| compound | space group | method | strong-absorption onset (α = 10 μm⁻¹) [eV] | reflectance at 589 nm [%] | optical constant n at 589 nm | optical extinction coefficient at a wavelength of 589 nm | optical constant n at 193 nm | optical extinction coefficient at a wavelength of 193 nm |
|---|---|---|---|---|---|---|---|---|
| SbGaS2Se | No. 36 | TASK | 2.894 | 24.64 | 2.972 | 0.000 | 1.666 | 1.884 |